DFT results

[r²SCAN+U] CaNiF4 in C2/c: V/N = 12.2 A^3/atom
[r²SCAN] Sc3Ir4Si4 in Immm: shear modulus μ = 94.4 GPa, Young's modulus of elasticity = 244 GPa, ν = 0.29, calculated density = 9.80 g/cm³, bulk modulus −V(∂P/∂V) = 194 GPa, universal anisotropic index = 0.21
[r²SCAN] Mo12NiSi3 in Pmmm: free-carrier plasma energy without interband screening = 3.73 eV, unscreened plasma energy (minimum over polarisation directions) = 2.65 eV, ħω of the lowest plasmon = 23.16 eV, solar absorptance of an opaque sample = 35 %, light transmittance τv of a 10 nm layer = 12 %, hyperbolic bandwidth = 0.00 eV
[r²SCAN] Co2PdPt2 in C2/m: incompressibility = 208 GPa
[r²SCAN] FeAl6Ge2 in P-62m: incompressibility = 93 GPa
[HSE] BiTiO3Cl in C2/m: computed smallest direct gap = 4.12 eV, calculated density = 5.83 g/cm³, energy above the convex hull of competing phases = 21 meV per atom
[r²SCAN] Fe2Rh in I4/mmm: density of states at the Fermi level = 0.50 per eV per atom
[HSE] Ba2VN3 in Cmce, Si on V's site: charge-state transition level (+1/0) referenced to the VBM = 0.15 eV, charge-state transition level (+1/0) under the CBM = 2.25 eV, charge-state transition level (0/-1) referenced to the VBM = 0.57 eV, charge-state transition level (0/-1) under the CBM = 1.83 eV
[MACE-MPA-0+D3(BJ) (machine-learned potential)] AgIn2S3I in Cm: lowest zone-center optical phonon frequency (negative if imaginary) = 19.73 cm⁻¹
[r²SCAN] ScZrZn in Cmcm: Sc-3d N(EF) per eV per Sc atom = 0.81, Zr-4d N(EF) per eV per Zr atom = 0.83, Zn-3d N(EF) per eV per Zn atom = 0.012
[Boltzmann equation in r²SCAN] CuAgP4 in P21/c, temperature: 300: lattice thermal conductivity (κxx + κyy + κzz)/3 at 300 K (r2SCAN, BTE) = 1.05 W/(m·K), κ_lat along the lowest-conductivity axis (T = 300 K, BTE, r²SCAN) = 0.80 W/(m·K), anisotropy factor κ_lat(max)/κ_lat(min) at T = 300 K from the BTE with the r2SCAN meta-GGA = 1.60, mean ratio of phonon line width to phonon frequency at 300 K (DFT-BTE, r2SCAN) = 3.20 %, Wigner coherence term as a fraction of the total lattice thermal conductivity at 300 K (r2SCAN, Boltzmann transport) = 18.00 %
[r²SCAN] Ti4Al2CO in P-3m1: incompressibility = 155 GPa
[HSE06 with spin–orbit coupling] CaSi7N10 in Pc, holes: Seebeck coefficient S at T = 300 K and doping concentration 1e+18 cm⁻³ = 680 μV/K, Seebeck coefficient S at T = 300 K and doping concentration 1e+19 cm⁻³ = 482 μV/K, Seebeck coefficient S at T = 300 K and doping concentration 1e+20 cm⁻³ = 286 μV/K, Seebeck coefficient S at T = 300 K and doping concentration 1e+21 cm⁻³ = 108 μV/K
[r²SCAN] Ca3TaN3 in Cmcm, absolute temperature 600 K: a-axis lattice thermal conductivity of a single 100 nm grain = 2.0 W/(m·K), single-grain lattice thermal conductivity κl (b axis, 100 nm grain) = 2.1 W/(m·K), intragrain lattice thermal conductivity along c for a grain size of 100 nm = 2.4 W/(m·K)
[LDA] MnFeS2 in P-4m2, (001) biaxial strain, ε∥ = -1.5%, ε⊥ = 0 (remark: not the ground state; doubtful): E_strain = 3.616 meV per atom, direction-averaged in-plane stress σip (positive for tension) = -2.881 GPa
[r²SCAN] Ba2PdAg3Sn4 in P-4m2: free-carrier plasma energy without interband screening = 4.67 eV, unscreened plasma energy (minimum over polarisation directions) = 2.35 eV, ħω of the lowest plasmon = 10.95 eV, plasmonic quality factor −ε1/ε2 at 633 nm = 0.86, solar absorptance of an opaque sample = 39 %, light transmittance τv of a 10 nm layer = 48 %